Task: estimate the r²SCAN+rVV10 result for CrSnSe<sub>3</sub> (P2<sub>1</sub>/m, monoclinic).
Answer: N(E<sub>F</sub>) 0.17 per eV per atom

Q: What does r2SCAN meta-GGA give for La<sub>6</sub>Pt<sub>4</sub>Sn (Cmcm, orthorhombic)?
A: The N(E<sub>F</sub>) is 0.59 per eV per atom.

Q: What does r²SCAN+U give for Ni3Mn2Sb(PO4)6 (P1)?
A: The N(E<sub>F</sub>) is 0.045 per eV per atom.

Q: What does r2SCAN meta-GGA give for MgTa4Rh5 (P4/mmm)?
A: The N(E<sub>F</sub>) is 0.78 per eV per atom.

Q: What does r2SCAN meta-GGA give for Rh<sub>4</sub>CuAl<sub>3</sub> (R-3m, rhombohedral)?
A: The N(E<sub>F</sub>) is 0.34 per eV per atom.

Q: What does r2SCAN meta-GGA give for YPtZn<sub>2</sub>Ga (Imm2, orthorhombic)?
A: The N(E<sub>F</sub>) is 0.46 per eV per atom.

Task: estimate the r2SCAN meta-GGA result for Ti<sub>3</sub>RhC<sub>2</sub> (P6<sub>3</sub>/mmc, hexagonal).
Answer: N(E<sub>F</sub>) 0.31 per eV per atom

Task: estimate the r2SCAN meta-GGA result for Zr<sub>4</sub>AgAuN<sub>2</sub> (Amm2, orthorhombic).
Answer: N(E<sub>F</sub>) 0.29 per eV per atom

Task: estimate the r2SCAN meta-GGA result for Pd<sub>8</sub>GaAl<sub>2</sub> (Immm, orthorhombic).
Answer: N(E<sub>F</sub>) 0.30 per eV per atom

Q: What does r2SCAN meta-GGA give for Mg<sub>2</sub>Pd<sub>5</sub>Pt<sub>4</sub> (P-1, triclinic)?
A: The N(E<sub>F</sub>) is 0.97 per eV per atom.

Q: What does r2SCAN meta-GGA give for ScZr2Zn2 (Cmcm)?
A: The N(E<sub>F</sub>) is 0.66 per eV per atom.

Task: estimate the r2SCAN meta-GGA result for Co<sub>3</sub>Ta<sub>2</sub>S<sub>8</sub> (Pbam, orthorhombic).
Answer: N(E<sub>F</sub>) 0.21 per eV per atom

Q: What does r2SCAN meta-GGA give for Ti<sub>2</sub>PdPtCu<sub>2</sub>Al<sub>2</sub> (P-4m2, tetragonal)?
A: The N(E<sub>F</sub>) is 0.44 per eV per atom.

Q: What does r2SCAN meta-GGA give for Ba<sub>3</sub>MgTe<sub>2</sub>O<sub>9</sub> (P-3m1, trigonal)?
A: The N(E<sub>F</sub>) is 0.009 per eV per atom.

Task: estimate the r2SCAN meta-GGA result for BaNi (Cmcm, orthorhombic).
Answer: N(E<sub>F</sub>) 0.52 per eV per atom

Q: What does r2SCAN meta-GGA give for Hf4TaN4 (I4/m)?
A: The N(E<sub>F</sub>) is 0.27 per eV per atom.

Task: estimate the r2SCAN meta-GGA result for V<sub>2</sub>CrPd<sub>6</sub> (Fmmm, orthorhombic).
Answer: N(E<sub>F</sub>) 0.67 per eV per atom

Q: What does r2SCAN meta-GGA give for Pd<sub>4</sub>Au<sub>4</sub>In (I4/mmm, tetragonal)?
A: The N(E<sub>F</sub>) is 0.36 per eV per atom.

Task: estimate the r2SCAN meta-GGA result for Ag3Au2Zn9 (C2/m).
Answer: N(E<sub>F</sub>) 0.23 per eV per atom

Q: What does r2SCAN meta-GGA give for Ba3ZnGa3 (C2/m)?
A: The N(E<sub>F</sub>) is 0.44 per eV per atom.

Task: estimate the r2SCAN meta-GGA result for SrZn<sub>5</sub> (Pnma, orthorhombic).
Answer: N(E<sub>F</sub>) 0.39 per eV per atom

Q: What does r2SCAN meta-GGA give for Sc<sub>3</sub>Pt<sub>2</sub>Ga (P4/mmm, tetragonal)?
A: The N(E<sub>F</sub>) is 0.46 per eV per atom.

Q: What does r2SCAN meta-GGA give for LaCoAl<sub>4</sub>Si<sub>2</sub> (P4/mmm, tetragonal)?
A: The N(E<sub>F</sub>) is 0.22 per eV per atom.

Q: What does r2SCAN meta-GGA give for Sc<sub>2</sub>CoSn<sub>2</sub> (I4<sub>1</sub>/amd, tetragonal)?
A: The N(E<sub>F</sub>) is 0.31 per eV per atom.